First-principles data

compound	symmetry	method	remark	total energy with respect to the Pmc21-ordered phase [meV/atom]
MgCdS2	Cm	LDA	doubtful: it includes the strain energy of another functional's geometry	0.493